compound	symmetry	method	remark	result
ZrRhP	Pnma	HSE06 + SOC	-	intrinsic conductivity per unit relaxation time (σ/τ) at T = 300 K 15 ×10¹⁸ per Ω m s; intrinsic conductivity per unit relaxation time (σ/τ) at T = 600 K 22 ×10¹⁸ per Ω m s; intrinsic conductivity per unit relaxation time (σ/τ) at T = 900 K 30 ×10¹⁸ per Ω m s
K2PdP2	Cmcm	HSE06 + SOC	-	intrinsic conductivity per unit relaxation time (σ/τ) at T = 900 K 0.00050 ×10¹⁸ per Ω m s
BeCdTe2	Pmn21, orthorhombic	r2SCAN + SOC	-	intrinsic conductivity per unit relaxation time (σ/τ) at T = 900 K 9.7e-05 ×10¹⁸ per Ω m s
zinc-blende CdSe	F-43m	r2SCAN + SOC	The undoped crystal's own electrons and holes change the coefficient by 10 μV/K or more up to 10¹⁸ per cm³ at 900 K, and the second set's often at heavier doping and lower temperature too. Those values hang on the gap, and on giving electrons and holes the same relaxation time. r2SCAN usually makes a gap too narrow. HSE06 gives these bands a gap of 1.39 eV	intrinsic conductivity per unit relaxation time (σ/τ) at T = 600 K 0.00039 ×10¹⁸ per Ω m s; intrinsic conductivity per unit relaxation time (σ/τ) at T = 900 K 0.016 ×10¹⁸ per Ω m s
tetragonal AISe	-	r2SCAN + SOC	The undoped crystal's own electrons and holes change the coefficient by 10 μV/K or more up to 10¹⁸ per cm³ at 600 K and up to 10¹⁹ at 900 K, and the second set's often at heavier doping and lower temperature too. Those values, of which some even have their sign reversed, hang on the gap, and on giving electrons and holes the same relaxation time. r2SCAN usually makes a gap too narrow. HSE06 gives these bands a gap of 0.90 eV	intrinsic conductivity per unit relaxation time (σ/τ) at T = 300 K 0.00075 ×10¹⁸ per Ω m s; intrinsic conductivity per unit relaxation time (σ/τ) at T = 600 K 0.084 ×10¹⁸ per Ω m s; intrinsic conductivity per unit relaxation time (σ/τ) at T = 900 K 0.52 ×10¹⁸ per Ω m s
Sn5TeS4	C2/m, monoclinic	HSE06 + SOC	-	intrinsic conductivity per unit relaxation time (σ/τ) at T = 600 K 3.8 ×10¹⁸ per Ω m s; intrinsic conductivity per unit relaxation time (σ/τ) at T = 900 K 7.5 ×10¹⁸ per Ω m s
chalcopyrite silver indium disulfide	-	HSE06 + SOC	-	intrinsic electrical conductivity in the a direction divided by the relaxation time at 900 K 0.00056 ×10¹⁸ per Ω m s; ratio of c-axis electrical conductivity to relaxation time at 900 K without doping 0.00059 ×10¹⁸ per Ω m s
CaTe2	I4/mcm, tetragonal	r2SCAN + SOC	The undoped crystal's own electrons and holes change the coefficient by 10 μV/K or more up to 10¹⁸ per cm³ at 300 K, up to 10¹⁹ at 600 K and up to 10²⁰ at 900 K, and the second set's often at heavier doping and lower temperature too. Those values, of which some even have their sign reversed, hang on the gap, and on giving electrons and holes the same relaxation time. r2SCAN usually makes a gap too narrow. HSE06 gives these bands a gap of 0.58 eV	intrinsic conductivity per unit relaxation time (σ/τ) at T = 300 K 0.020 ×10¹⁸ per Ω m s; intrinsic conductivity per unit relaxation time (σ/τ) at T = 600 K 0.80 ×10¹⁸ per Ω m s; intrinsic conductivity per unit relaxation time (σ/τ) at T = 900 K 3.4 ×10¹⁸ per Ω m s
Ba2CaGa2As4	C2/m	r2SCAN + SOC	The undoped crystal's own electrons and holes change the coefficient by 10 μV/K or more up to 10¹⁸ per cm³ at 300 K, up to 10²⁰ at 600 K and up to 10²⁰ at 900 K, and the second set's often at heavier doping and lower temperature too. Those values, of which some even have their sign reversed, hang on the gap, and on giving electrons and holes the same relaxation time. r2SCAN usually makes a gap too narrow. HSE06 gives these bands a gap of 0.52 eV	electrical conductivity divided by relaxation time (undoped, third-best conducting axis, 300 K) 0.014 ×10¹⁸ per Ω m s; electrical conductivity divided by relaxation time (undoped, third-best conducting axis, 600 K) 0.27 ×10¹⁸ per Ω m s; electrical conductivity divided by relaxation time (undoped, third-best conducting axis, 900 K) 0.83 ×10¹⁸ per Ω m s
AsSeS	P21, monoclinic	r2SCAN + SOC	The undoped crystal's own electrons and holes change the coefficient by 10 μV/K or more up to 10¹⁸ per cm³ at 900 K, and the second set's often at heavier doping and lower temperature too. Those values hang on the gap, and on giving electrons and holes the same relaxation time. r2SCAN usually makes a gap too narrow. HSE06 gives these bands a gap of 1.90 eV	conductivity-to-relaxation-time ratio (undoped, most conductive direction, 900 K) 0.0047 ×10¹⁸ per Ω m s; intrinsic conductivity per relaxation time σ/τ at 900 K along the second most conductive axis 0.0020 ×10¹⁸ per Ω m s; electrical conductivity divided by relaxation time (undoped, third-best conducting axis, 900 K) 0.0015 ×10¹⁸ per Ω m s
PbCdK2	Cmcm, orthorhombic	r2SCAN + SOC	The undoped crystal's own electrons and holes change the coefficient by 10 μV/K or more up to 10¹⁸ per cm³ at 300 K, up to 10²⁰ at 600 K and up to 10²⁰ at 900 K, and the second set's often at heavier doping and lower temperature too. Those values, of which some even have their sign reversed, hang on the gap, and on giving electrons and holes the same relaxation time. r2SCAN usually makes a gap too narrow. HSE06 gives these bands a gap of 0.36 eV	intrinsic conductivity per unit relaxation time (σ/τ) at T = 300 K 0.042 ×10¹⁸ per Ω m s; intrinsic conductivity per unit relaxation time (σ/τ) at T = 600 K 1.2 ×10¹⁸ per Ω m s; intrinsic conductivity per unit relaxation time (σ/τ) at T = 900 K 4.4 ×10¹⁸ per Ω m s
Sc2Te3	R-3	r2SCAN + SOC	The undoped crystal's own electrons and holes change the coefficient by 10 μV/K or more up to 10¹⁸ per cm³ at 300 K, up to 10¹⁹ at 600 K and up to 10²⁰ at 900 K, and the second set's often at heavier doping and lower temperature too. Those values hang on the gap, and on giving electrons and holes the same relaxation time. r2SCAN usually makes a gap too narrow. HSE06 gives these bands a gap of 0.56 eV	intrinsic conductivity per unit relaxation time (σ/τ) at T = 300 K 0.080 ×10¹⁸ per Ω m s; intrinsic conductivity per unit relaxation time (σ/τ) at T = 600 K 1.3 ×10¹⁸ per Ω m s; intrinsic conductivity per unit relaxation time (σ/τ) at T = 900 K 4.0 ×10¹⁸ per Ω m s
ScCuCaTe3	P21/m, monoclinic	HSE06 + SOC	-	conductivity-to-relaxation-time ratio (undoped, most conductive direction, 600 K) 0.0094 ×10¹⁸ per Ω m s; conductivity-to-relaxation-time ratio (undoped, most conductive direction, 900 K) 0.16 ×10¹⁸ per Ω m s; intrinsic conductivity per relaxation time σ/τ at 600 K along the second most conductive axis 0.0058 ×10¹⁸ per Ω m s; intrinsic conductivity per relaxation time σ/τ at 900 K along the second most conductive axis 0.099 ×10¹⁸ per Ω m s; electrical conductivity divided by relaxation time (undoped, third-best conducting axis, 600 K) 0.0019 ×10¹⁸ per Ω m s; electrical conductivity divided by relaxation time (undoped, third-best conducting axis, 900 K) 0.032 ×10¹⁸ per Ω m s
Au2BaP4	Fddd, orthorhombic	r2SCAN + SOC	The undoped crystal's own electrons and holes change the coefficient by 10 μV/K or more up to 10¹⁸ per cm³ at 600 K and up to 10¹⁹ at 900 K, and the second set's often at heavier doping and lower temperature too. Those values hang on the gap, and on giving electrons and holes the same relaxation time. r2SCAN usually makes a gap too narrow. HSE06 gives these bands a gap of 0.74 eV	intrinsic electrical conductivity in the a direction divided by the relaxation time at 300 K 0.00069 ×10¹⁸ per Ω m s; intrinsic electrical conductivity in the a direction divided by the relaxation time at 600 K 0.23 ×10¹⁸ per Ω m s; intrinsic electrical conductivity in the a direction divided by the relaxation time at 900 K 2.0 ×10¹⁸ per Ω m s; undoped electrical conductivity over relaxation time along the b axis at 300 K 0.00048 ×10¹⁸ per Ω m s; undoped electrical conductivity over relaxation time along the b axis at 600 K 0.16 ×10¹⁸ per Ω m s; undoped electrical conductivity over relaxation time along the b axis at 900 K 1.4 ×10¹⁸ per Ω m s
SnTi2CaO6	Amm2, orthorhombic	r2SCAN + SOC	-	intrinsic conductivity per unit relaxation time (σ/τ) at T = 900 K 5.2e-05 ×10¹⁸ per Ω m s
zirconium pentatelluride	Cmcm, orthorhombic	r2SCAN + SOC	The undoped crystal's own electrons and holes change the coefficient by 10 μV/K or more up to 10¹⁹ per cm³ at 300 K, up to 10²⁰ at 600 K and up to 10²⁰ at 900 K, and the second set's often at heavier doping and lower temperature too. Those values, of which some even have their sign reversed, hang on the gap, and on giving electrons and holes the same relaxation time. r2SCAN usually makes a gap too narrow. HSE06 gives these bands a gap of 0.07 eV	ratio of c-axis electrical conductivity to relaxation time at 300 K without doping 1.6 ×10¹⁸ per Ω m s; ratio of c-axis electrical conductivity to relaxation time at 600 K without doping 8.2 ×10¹⁸ per Ω m s; ratio of c-axis electrical conductivity to relaxation time at 900 K without doping 20 ×10¹⁸ per Ω m s
PdBiSbO6	P312, trigonal	HSE06 + SOC	-	intrinsic electrical conductivity in the a direction divided by the relaxation time at 900 K 0.00018 ×10¹⁸ per Ω m s; ratio of c-axis electrical conductivity to relaxation time at 900 K without doping 0.00022 ×10¹⁸ per Ω m s
Pt3ZnO6	Cmmm, orthorhombic	HSE06 + SOC	-	intrinsic conductivity per unit relaxation time (σ/τ) at T = 600 K 0.00034 ×10¹⁸ per Ω m s; intrinsic conductivity per unit relaxation time (σ/τ) at T = 900 K 0.023 ×10¹⁸ per Ω m s
Cd2OS	Cm, monoclinic	r2SCAN + SOC	The undoped crystal's own electrons and holes change the coefficient by 10 μV/K or more up to 10¹⁸ per cm³ at 600 K and up to 10¹⁹ at 900 K, and the second set's often at heavier doping and lower temperature too. Those values, of which some even have their sign reversed, hang on the gap, and on giving electrons and holes the same relaxation time. r2SCAN usually makes a gap too narrow. HSE06 gives these bands a gap of 1.19 eV	electrical conductivity divided by relaxation time (undoped, third-best conducting axis, 300 K) 4.2e-05 ×10¹⁸ per Ω m s; electrical conductivity divided by relaxation time (undoped, third-best conducting axis, 600 K) 0.026 ×10¹⁸ per Ω m s; electrical conductivity divided by relaxation time (undoped, third-best conducting axis, 900 K) 0.27 ×10¹⁸ per Ω m s
Cs5Nb2S4Cl9	Immm	r2SCAN + SOC	-	intrinsic conductivity per unit relaxation time (σ/τ) at T = 900 K 7.7e-05 ×10¹⁸ per Ω m s
Bi4As2S3	P-3m1, trigonal	HSE06 + SOC	-	intrinsic conductivity per unit relaxation time (σ/τ) at T = 300 K 0.42 ×10¹⁸ per Ω m s; intrinsic conductivity per unit relaxation time (σ/τ) at T = 600 K 2.2 ×10¹⁸ per Ω m s; intrinsic conductivity per unit relaxation time (σ/τ) at T = 900 K 4.7 ×10¹⁸ per Ω m s
InSbS4	P2/m, monoclinic	r2SCAN + SOC	The undoped crystal's own electrons and holes change the coefficient by 10 μV/K or more up to 10¹⁸ per cm³ at 600 K and up to 10¹⁹ at 900 K, and the second set's often at heavier doping and lower temperature too. Those values, of which some even have their sign reversed, hang on the gap, and on giving electrons and holes the same relaxation time. r2SCAN usually makes a gap too narrow. HSE06 gives these bands a gap of 1.13 eV	conductivity-to-relaxation-time ratio (undoped, most conductive direction, 300 K) 4.8e-05 ×10¹⁸ per Ω m s; conductivity-to-relaxation-time ratio (undoped, most conductive direction, 600 K) 0.036 ×10¹⁸ per Ω m s; conductivity-to-relaxation-time ratio (undoped, most conductive direction, 900 K) 0.40 ×10¹⁸ per Ω m s; intrinsic conductivity per relaxation time σ/τ at 300 K along the second most conductive axis 3.2e-05 ×10¹⁸ per Ω m s; intrinsic conductivity per relaxation time σ/τ at 600 K along the second most conductive axis 0.028 ×10¹⁸ per Ω m s; intrinsic conductivity per relaxation time σ/τ at 900 K along the second most conductive axis 0.37 ×10¹⁸ per Ω m s
Cu2ZnSnTe2Se2	Fmm2	r2SCAN + SOC	The undoped crystal's own electrons and holes change the coefficient by 10 μV/K or more up to 10²⁰ per cm³ at 300 K, up to 10²⁰ at 600 K and up to 10²¹ at 900 K, and the second set's often at heavier doping and lower temperature too. Those values hang on the overlap, and on giving electrons and holes the same relaxation time. r2SCAN can close a real gap. HSE06 gives these bands a gap of 0.19 eV	intrinsic electrical conductivity in the a direction divided by the relaxation time at 300 K 12 ×10¹⁸ per Ω m s; intrinsic electrical conductivity in the a direction divided by the relaxation time at 600 K 14 ×10¹⁸ per Ω m s; intrinsic electrical conductivity in the a direction divided by the relaxation time at 900 K 18 ×10¹⁸ per Ω m s; undoped electrical conductivity over relaxation time along the b axis at 300 K 6.6 ×10¹⁸ per Ω m s; undoped electrical conductivity over relaxation time along the b axis at 600 K 7.9 ×10¹⁸ per Ω m s; undoped electrical conductivity over relaxation time along the b axis at 900 K 10 ×10¹⁸ per Ω m s
As2TeSe2	R3m, rhombohedral	r2SCAN + SOC	The undoped crystal's own electrons and holes change the coefficient by 10 μV/K or more up to 10¹⁸ per cm³ at 600 K and up to 10¹⁹ at 900 K, and the second set's often at heavier doping and lower temperature too. Those values, of which some even have their sign reversed, hang on the gap, and on giving electrons and holes the same relaxation time. r2SCAN usually makes a gap too narrow. HSE06 gives these bands a gap of 0.69 eV	intrinsic electrical conductivity in the a direction divided by the relaxation time at 300 K 0.00018 ×10¹⁸ per Ω m s; intrinsic electrical conductivity in the a direction divided by the relaxation time at 600 K 0.087 ×10¹⁸ per Ω m s; intrinsic electrical conductivity in the a direction divided by the relaxation time at 900 K 0.94 ×10¹⁸ per Ω m s; ratio of c-axis electrical conductivity to relaxation time at 300 K without doping 9.3e-05 ×10¹⁸ per Ω m s; ratio of c-axis electrical conductivity to relaxation time at 600 K without doping 0.039 ×10¹⁸ per Ω m s; ratio of c-axis electrical conductivity to relaxation time at 900 K without doping 0.40 ×10¹⁸ per Ω m s